Computed values

[HSE06 hybrid DFT] tantalum hemicarbide (Ta₂C) (Pnma): mean density of states in a window of roughly ±0.4 eV centred on E_F = 0.171 states/eV per atom, Voigt–Reuss–Hill shear modulus = 171.3 GPa, VRH-averaged elastic modulus E = 427.2 GPa, Poisson's ratio from the Hill-averaged bulk and shear moduli = 0.247, longitudinal sound velocity v_l (polycrystalline) = 5.811 km/s, transverse sound velocity v_t of the polycrystalline aggregate = 3.368 km/s
[r2SCAN meta-GGA] La3Ir7Zn2 (R-3m): ħω_p (intraband, unscreened) = 2.04 eV, minimum unscreened ħω_p over polarizations = 1.94 eV, position of the lowest plasmon resonance = 12.93 eV, −ε′/ε″ (633 nm) = 0.34, solar-weighted absorptance of an optically thick sample = 37 %, daylight transmittance of a 10 nm film = 18 %
[r2SCAN meta-GGA] RaGdCuO2(BO3) (P4bm): valence-band hole effective mass within the ab plane = 0.38 m0
[r2SCAN+rVV10] C₁₀H₁₂BrNO₄ (P-1): nearest-neighbour bond length d(C–H) = 1.08 Å, nearest-neighbour bond length d(O–N) = 1.23 Å, first-neighbor distance r(C–C) = 1.38 Å, nearest-neighbour bond length d(C–O) = 1.40 Å, nearest-neighbour bond length d(C–Br) = 1.95 Å
[HSE06 hybrid DFT] C15H6F4INO (P21): theoretical minimum direct energy gap = 3.72 eV, theoretical band gap with SOC = 3.70 eV, theoretical minimum vertical band gap in the presence of SOC = 3.70 eV
[HSE06+SOC] Bi2OF4 (C2/c), electrons: maximum power factor divided by relaxation time at 300 K = 8.8 ×10¹⁰ W/(m K² s), maximum power factor divided by relaxation time at 600 K = 15 ×10¹⁰ W/(m K² s), maximum power factor divided by relaxation time at 900 K = 18 ×10¹⁰ W/(m K² s)
[r2SCAN+rVV10 shifted to the HSE06 gap] Cs4KNaSb2 (P-6m2): theoretical excess of the optical onset over the energy gap = 0.45 eV, direct-transition absorption onset at α = 10 × 10⁴ cm⁻¹ = 1.70 eV, direct absorption coefficient at 589 nm = 26 per μm, maximum theoretical PV efficiency for a 0.5-micrometer-thick absorber (direct absorption only) = 18.7 %
[r2SCAN meta-GGA] Sr6AlIr2O12 (C2/m): net magnetic moment μ = 0.14 μ_B/atom
[r2SCAN meta-GGA] LaRhZn (Pnma): principal EFG component V_zz at the Zn site = -1.19 ×10²¹ V/m², Zn-site field-gradient asymmetry parameter = 0.56, Zn quadrupolar coupling constant C_Q (absolute value) = 3.52 MHz, maximum zinc nuclear quadrupole resonance (NQR) frequency = 1.00 MHz
[r2SCAN meta-GGA] intermetallic ScZrRuRh (F-43m): PDOS(E_F) of scandium 3d orbitals per eV per atom of Sc = 0.20, PDOS(E_F) of zirconium 4d orbitals per eV per atom of Zr = 0.35, PDOS(E_F) of ruthenium 4d orbitals per eV per atom of Ru = 0.27, PDOS(E_F) of rhodium 4d orbitals per eV per atom of Rh = 0.30
[r2SCAN meta-GGA] scandium indium nitride (Sc₄InN₃) (P6₃/mmc), (10-10)-oriented surface, top layer In (out of Sc₂InN₂), then 2 Sc (out of Sc₄N₂), 2 N (out of Sc₂InN₂), Sc₂In (out of Sc₂InN₂), Sc₂N₂ (out of Sc₄N₂), Sc₂N₂ (out of Sc₂InN₂) and Sc₂InN₂: surface energy σ = 1.47 J m-2
[r2SCAN meta-GGA] intermetallic Li₄MgGa (P6/mmm): (ρλ)_max (worst transport axis) = 16.0 ×10⁻¹⁶ Ω m²
[r2SCAN+U] Li4Mg2Mn2Sc3AlO12 (C2): heat of formation = -2.96 eV/atom
[r2SCAN+U+rVV10] C2H10Cr2N2O7 (C2/c): dE_g/dP = -31.5 meV/GPa, theoretical hydrostatic deformation potential of the gap (dE_g/dlnV) = 0.88 eV, theoretical hydrostatic deformation potential of the lowest direct gap (dE/d ln V) = 0.59 eV, K = 28.0 GPa
[r2SCAN meta-GGA] intermetallic ScZr₃Zn₄ (P4/mmm): ħω_p (intraband, unscreened) = 2.61 eV, minimum unscreened ħω_p over polarizations = 2.29 eV, position of the lowest plasmon resonance = 14.80 eV, solar-weighted absorptance of an optically thick sample = 46 %, daylight transmittance of a 10 nm film = 19 %, hyperbolic window width = 0.00 eV
[HSE06+SOC] InGeS3 (C2/m), holes: maximum power factor divided by relaxation time at 300 K = 12 ×10¹⁰ W/(m K² s), maximum power factor divided by relaxation time at 600 K = 20 ×10¹⁰ W/(m K² s), maximum power factor divided by relaxation time at 900 K = 24 ×10¹⁰ W/(m K² s)